Y$_{3}$Ag$_{2}$Zn intermetallic [P4/mmm] / r2SCAN / volume: 23.4 Å³ per atom
copper zinc aluminum telluride (CuZn$_{2}$AlTe$_{4}$) [I$\bar{4}$2m] / r2SCANh / static permittivity: 9.8
R-3c Al2O3(01-12) on Fm-3m TaC(100) / r2SCAN+rVV10 (remark: an idealized interface; this method failed its lab check) / inverse interface capacitance with relaxed ions: -0.5 m²/F / added equivalent oxide thickness with relaxed ions: -0.2 Å
yttrium indium oxide (Y$_{3}$InO$_{6}$) [R$\bar{3}$], (10$\bar{1}$1)-oriented surface, terminated by a half layer of In over YO, from the bulk band edges / r2SCAN / surface electron affinity: 1.66 eV
amorphous (HfO$_{2}$)$_{0.68}$(ZrO$_{2}$)$_{0.19}$(TiO$_{2}$)$_{0.07}$(SrO)$_{0.06}$ / r2SCAN (remark: a learned potential made the glass) / static dielectric constant: 22.174
ordered In$_{0.5}$Al$_{0.5}$P [P$\bar{4}$m2], at a pressure of 2 GPa / HSE06 / lowest optical phonon at the zone centre (negative if imaginary): 63.47 cm⁻¹
ordered Ba$_{0.25}$Ca$_{0.75}$Se [Cmmm] / r2SCAN+rVV10 / volume: 28.4 Å³ per atom
SrMg$_{6}$Au$_{4}$ intermetallic [P$\bar{6}$m2] / r2SCAN / interband ε2 (0.5 eV): 97 / interband ε2 (0.75 eV): 78 / interband ε2 (1 eV): 45 / interband ε2 (1.25 eV): 28 / interband ε2 (1.5 eV): 19 / interband ε2 (2 eV): 13
Ag3TaO4 [P4122] / r2SCAN / density: 8.39 g/cm³ / cohesive energy: 4.89 eV/atom
Rb3NpS4 [P2/c] / r2SCAN+rVV10 / energy above hull: 44 meV/atom / cohesive energy: 3.99 eV/atom / density: 4.18 g/cm³ / formation energy with spin-orbit coupling: -1.538 eV/atom
scheelite-type barium tungsten oxide [I4$_{1}$/a], mobile holes (h⁺) / HSE06 with spin–orbit coupling / Seebeck coefficient at 900 K (doping 1e+18 per cm³): 864 μV/K / Seebeck coefficient at 900 K (doping 1e+19 per cm³): 666 μV/K / Seebeck coefficient at 900 K (doping 1e+20 per cm³): 467 μV/K / Seebeck coefficient at 900 K (doping 1e+21 per cm³): 270 μV/K
BiMn(BO$_{3}$)$_{2}$ [P$\bar{1}$], absolute temperature 300 K / r2SCAN+U / lattice thermal conductivity: 4.1 W/(m K) / isotopically pure lattice thermal conductivity: 4.1 W/(m K) / lattice thermal conductivity in 100 nm grains: 3.2 W/(m K) / lattice thermal diffusivity: 1.6 mm²/s / isochoric heat capacity: 2.50 MJ/(m³ K) / heat capacity weighted anharmonic linewidth percent of frequency: 2.9
Ti$_{2}$AlC MAX phase / r2SCAN / resistivity at 300 K: 11.1 μΩ cm [lab value: resistivity 36 μΩ cm (211 MAX phase, 300 K)]
ordered Ge$_{0.5}$Si$_{3.5}$C [R3m], -3% (0001) biaxial strain / r2SCAN / volume: 15.7 Å³ per atom
CoPdGa$_{2}$ intermetallic [P4/mmm] / r2SCAN / states at the Fermi level per eV per atom of its element (Co 3d): 0.47 / states at the Fermi level per eV per atom of its element (Pd 4d): 0.21 / states at the Fermi level per eV per atom of its element (Ga 4s): 0.058 / states at the Fermi level per eV per atom of its element (Ga 4p): 0.18
amorphous Sb$_{52}$Te$_{14}$Se$_{21}$S$_{13}$ (at.%) / r2SCAN+rVV10 (remark: a learned potential made the glass) / harmonic heat capacity (500 K): 0.241 J/(g K) / harmonic heat capacity (600 K): 0.242 J/(g K)